Calculated properties

Conduction-band electrons in orthorhombic GeOF2 in Pnna, No. 52 was studied in r2SCAN+SOC, where its S at carrier concentration 1e+18 cm⁻³ and T = 600 K equals -524 uV/K, its S at carrier concentration 1e+19 cm⁻³ and T = 600 K equals -328 uV/K and its S at carrier concentration 1e+20 cm⁻³ and T = 600 K equals -148 uV/K. Mobile holes (h⁺) in spinel MgY2Se4 was studied in r2SCAN+SOC, where its S at carrier concentration 1e+18 cm⁻³ and T = 600 K equals 628 uV/K, its S at carrier concentration 1e+19 cm⁻³ and T = 600 K equals 430 uV/K, its S at carrier concentration 1e+20 cm⁻³ and T = 600 K equals 238 uV/K and its S at carrier concentration 1e+21 cm⁻³ and T = 600 K equals 86 uV/K. Holes in cubic perovskite CsCdF3 in Pm-3m was studied in r2SCAN+SOC, where its S at carrier concentration 1e+18 cm⁻³ and T = 600 K equals 756 uV/K, its S at carrier concentration 1e+19 cm⁻³ and T = 600 K equals 558 uV/K, its S at carrier concentration 1e+20 cm⁻³ and T = 600 K equals 360 uV/K and its S at carrier concentration 1e+21 cm⁻³ and T = 600 K equals 162 uV/K.